{"formula": "CaSnO3", "sg": "R-3", "case": "electrons", "xc": "PBEsol on HSE06 bands", "conductivity mass at 300 K (a) [m_e]": 0.37, "conductivity mass at 300 K (c) [m_e]": 0.46}